First-principles data

According to MACE-MPA-0 (machine-learned potential), a neutral Co antisite on the Si site in TiCoSi (P4/nmm, no. 129) (24-atom cell, chemical potentials of the pure elements) has a formation energy of 2.26 eV.

At the r2SCAN level, SrPa2F11 (Ibam, no. 72) shows a magnetisation of 0.045 T and a spin polarisation at Fermi level of 100 %.

At the r²SCAN+rVV10 with HSE06 band edges level, N incorporated on the S sublattice in CsTmS2 (R-3m, no. 166) shows a zero phonon line (electron capture at charge 0) of 2.15 eV, a relaxation energy (electron capture at charge 0) of 0.74 eV, a mean phonon energy (electron capture at charge 0) of 23 meV, a lower bound on the Huang Rhys factor (electron capture at charge 0) of 32.2, a classical barrier to nonradiative capture (electron capture at charge 0) of 0.68 eV and an emission peak if radiative (electron capture at charge 0) of 1.42 eV.

According to GFN1-xTB (tight binding), WS2 (P-6m2) (+1.5% biaxial strain in the (0001) plane) (remark: doubtful: it relaxed to a cell whose proportions differ from the given one's by over 8%) has an electron effective mass of 0.56 m_e.